{"formula": "Ba7Fe5Ge2O20", "sg": "R-3m", "xc": "r2SCAN+U", "spin polarisation of current [%]": 100}